First-principles data

## Sr8Ca (I4/mmm)
r2SCAN meta-GGA results
worst-axis ρ0λ: 29.8 ×10⁻¹⁶ Ω m²
charge-current spin polarization Pj: 13 %

## intermetallic LaIrPtAl5 (Imm2, #44)
r2SCAN meta-GGA results
worst-axis ρ0λ: 24.5 ×10⁻¹⁶ Ω m²

## V4C2PS (P-6m2, #187)
r2SCAN meta-GGA results
worst-axis ρ0λ: 12.7 ×10⁻¹⁶ Ω m²
charge-current spin polarization Pj: -1 %

## palladium antimonide (Pd13Sb2) (P-1, #2)
r2SCAN meta-GGA results
worst-axis ρ0λ: 20.3 ×10⁻¹⁶ Ω m²